Calculated properties

1. dehydrated dioptase (copper(II) metasilicate): r²SCAN per cent change in a-axis length for a unit-cell volume change of 1 per cent 0.29, Δc/c (%) per 1% ΔV/V 0.42
2. NbNi2P2 (space group P-3m1): r²SCAN modulus of elasticity in shear 70.5 GPa, elastic modulus (E) 189 GPa, Poisson's ratio 0.34, ρ 6.71 g/cm^3, B 194 GPa, universal anisotropic index 0.58
3. cubic LiTaOsGe (space group F-43m, no. 216), with the lattice vectors of LiTaOsSi: GGA-PBEsol lowest zone-center optical phonon frequency (negative if imaginary) 186.3 1/cm, direction-averaged optical dielectric constant 21.20, polarization-averaged long-wavelength refractive index 4.604, birefringence (n$_{e}$ − n$_{o}$) 0.000
4. SrCrO4 (space group P21/c): r²SCAN E$_{form}$ -2.55 eV/atom [experiment: formation enthalpy -1435 kJ/mol, or -2.479 eV/atom (monoclinic)]
5. triclinic La$_{4}$NiFe$_{3}$O$_{12}$ (space group P-1, no. 2): r2SCAN+U electric field gradient V$_{zz}$ at Ni -0.76 ×10²¹ V/m², (V$_{xx}$ − V$_{yy}$)/V$_{zz}$ at the Ni site 0.47, magnitude of e²qQ/h at the Ni site 2.98 MHz, highest pure quadrupole resonance frequency of nickel 1.54 MHz
6. orthorhombic SrMn$_{3}$(PO$_{4}$)$_{3}$ (space group Imma, no. 74): r2SCAN+U energy offset ΔE to the next same-spin valence band 0.00 eV
7. orthorhombic LaYCo$_{2}$ (space group Pmc2$_{1}$, no. 26): r²SCAN stiffness coefficient c$_{11}$ 92.3 GPa, stiffness coefficient c$_{12}$ 35.3 GPa, stiffness coefficient c$_{13}$ 42.1 GPa, stiffness coefficient c$_{22}$ 40.7 GPa, stiffness coefficient c$_{23}$ 42.9 GPa, stiffness coefficient c$_{33}$ 99.9 GPa
8. rhombohedral Nb$_{3}$W(0001) slab (space group R-3m, no. 166), 4.6 Å slab: HISS calculated energy gap 0.00 eV
9. tetragonal Na$_{2}$BeSiS$_{4}$ (space group I-4, no. 82): r²SCAN mean Bader atomic volume of sodium 9.9 Å^3, mean Bader atomic volume of beryllium 2.1 Å^3, mean Bader atomic volume of silicon 5.8 Å^3, mean Bader atomic volume of sulfur 33.2 Å^3
10. rhombohedral Ca$_{2}$MgNi$_{16}$ (space group R3m, no. 160): r²SCAN largest atom-resolved magnetic moment 0.68 μ_B, magnetisation μ$_{0M}$ 0.42 T, abs((N_↑ − N_↓)/(N_↑ + N_↓)) at E$_{F}$ 70 %, energy of the lowest non-ferromagnetic order relative to the ferromagnetic state 53 meV per magnetic atom
11. monoclinic YPd$_{8}$P$_{2}$ (space group C2/m, no. 12): r²SCAN Y 4d partial density of states at the Fermi level per eV per Y atom 0.37, Pd 4d partial density of states at the Fermi level per eV per Pd atom 0.30, P 3p partial density of states at the Fermi level per eV per P atom 0.42
12. tetragonal Pd$_{3}$As(101) slab (space group I-4, no. 82), top layer As, then Pd and Pd and, on the other side, top layer Pd, then Pd and PdAs: r²SCAN γ$_{avg}$ 1.28 J/m^2, azimuthally averaged mean surface stress (tensile > 0) 2.0 N/m
13. orthorhombic Na$_{3}$BeAlSi$_{2}$O$_{8}$ (space group P2$_{1}$2$_{1}$2, no. 18): r²SCAN mean atomic volume 11.9 Å3/atom
14. Ca8IrPd2 (space group C2/m): r²SCAN spectral width of the indefinite-permittivity range 0.00 eV, average imaginary part of the interband relative permittivity (800–2500 nm) 30
15. SrGeN (space group P4/nmm): HSE calculated energy gap 0.00 eV
16. monoclinic Sr$_{2}$TaN$_{3}$ (space group C2/c, no. 15), native Sr interstitial, in the growth limit that most favours this defect: r2SCAN with HSE06 band edges (remark: further charges may be stable) charge-state +2 formation energy (E$_{F}$ at the VB maximum) -1.58 eV, charge-state +1 formation energy (E$_{F}$ at the VB maximum) 0.81 eV, charge-state 0 formation energy (E$_{F}$ at the VB maximum) 3.53 eV
17. MnCo3Ge2 (space group P-3m1): r²SCAN mean atomic volume 11.7 Å3/atom
18. C17H14ClN3O4 (space group C2/c): r2SCAN+rVV10 H–N nearest-neighbor distance 1.04 Å, C–H nearest-neighbor distance 1.08 Å, C–N nearest-neighbor distance 1.32 Å, shortest C–C distance 1.36 Å, O–Cl nearest-neighbor distance 1.45 Å
19. orthorhombic Ba$_{2}$MgZrS$_{5}$ (space group Cmc2$_{1}$, no. 36): r2SCAN+rVV10 maximum phonon frequency 428 1/cm, highest zone-center longitudinal optical phonon frequency 428 1/cm, average phonon frequency ⟨ω⟩ 188 1/cm, Debye temperature from the first moment of the phonon density of states 361 K, largest frequency gap in the phonon band structure 9 1/cm, zero-point energy (ZPE) 35.0 meV atom⁻¹
20. hexagonal SrAg$_{2}$Al$_{3}$ (space group P6/mmm, no. 191): HSE lowest zone-center optical phonon frequency (negative if imaginary) 96.32 1/cm
21. orthorhombic RbBa$_{2}$PaO$_{5}$ (space group Immm, no. 71): r2SCAN shifted to the HSE06 gap static index of refraction (electronic only) 1.86, clamped-ion dielectric permittivity ε(∞) 3.46, refractive index at 589 nm 1.89, Δn(λ → ∞) 0.063, 589 nm birefringence 0.067, Abbe number 37
22. Y2Pd5Au5 (space group C2/m): r²SCAN plasma frequency 4.00 eV, v$_{F}$,rms 6.32 ×10⁵ m/s, ρλ 20.7 ×10⁻¹⁶ Ω m², minimum unscreened plasma frequency 2.92 eV, largest intraband plasma frequency 4.85 eV, product of resistivity and electron mean free path along the most favourable axis 14.8 ×10⁻¹⁶ Ω m²
23. Mg4PdGa3 (space group Pmm2): r²SCAN 4d-projected electron count per Pd site in the occupied bands 9.5, Pd 4d-band center vs. E$_{F}$ (occupied states) -3.35 eV, 4s-projected electron count per Ga site in the occupied bands 1.4, Ga 4s-band center vs. E$_{F}$ (occupied states) -6.36 eV, 4p-projected electron count per Ga site in the occupied bands 2.9, Ga 4p-band center vs. E$_{F}$ (occupied states) -3.06 eV
24. Cu2CdPbTe4 (space group I-42m): r²SCAN near-Fermi-level density of states (DOS, window half-width ≈ 0.2 eV) 0.211 states/eV per atom
25. orthorhombic Ba$_{4}$InSbO$_{8}$(010) slab (space group Cmmm, no. 65): r²SCAN surface ionization potential 3.64 eV
26. orthorhombic InSn$_{2}$ (space group Fmmm, no. 69): vdW-DF-cx near-Fermi-level density of states (DOS, window half-width ≈ 0.2 eV) 0.506 states/eV per atom, Fermi-surface average of v$_{F}$ 11.81 10⁵ m/s
27. tetragonal LuBi$_{2}$O$_{4}$I (space group P4/mmm, no. 123): r2SCAN+SOC undoped Seebeck coefficient at 900 K in the density-of-states scattering model -740 μV K⁻¹
28. K3Sm(PO4)2 (space group P21/m): r²SCAN stiffness coefficient c$_{46}$ -0.8 GPa
29. hexagonal TiRhAl (space group P-62m, no. 189): r²SCAN plasma frequency 1.55 eV, v$_{F}$,rms 2.15 ×10⁵ m/s, ρλ 50.5 ×10⁻¹⁶ Ω m², minimum unscreened plasma frequency 1.53 eV, largest intraband plasma frequency 1.60 eV, product of resistivity and electron mean free path along the most favourable axis 49.2 ×10⁻¹⁶ Ω m²
30. YZrZn2 (space group P4/mmm): r²SCAN compression modulus 83 GPa
31. tetragonal ZrNb$_{2}$N (space group P4/nmm, no. 129): TM calculated energy gap 0.00 eV
32. monoclinic Na$_{2}$NpSnS$_{4}$ (space group P2/m, no. 10): r²SCAN formation energy relative to the convex hull 37 meV atom⁻¹, crystal binding energy relative to isolated atoms 4.09 eV/atom, ρ 4.65 g/cm^3, formation energy E$_{f}$ calculated with spin–orbit coupling (SOC) -1.385 eV/atom